Computed values

compound & symmetry & method & remark & result \\
\hline
rhombohedral Cs5CuSb2 & R-3m & DFT-r2SCAN & - & volume of the conventional unit cell (hexagonal axes, Z = 3) 1074 Å³ \\
Sb4Te3 & R-3m & r2SCAN+D3(BJ) & - & volume of the conventional unit cell (hexagonal axes, Z = 6) 1346 Å³ \\
tetragonal Co4Ni & I4/m & DFT-HSE06 & doubtful: the cell isn't fully relaxed & volume of the conventional unit cell (10 atoms) 114.6 Å³; volume per atom 11.46 Å³ \\
CdZnSe2 & P3m1 & PBE+D3(BJ) & - & volume of the conventional unit cell 310.1 Å³; number of atoms in the cell 12 \\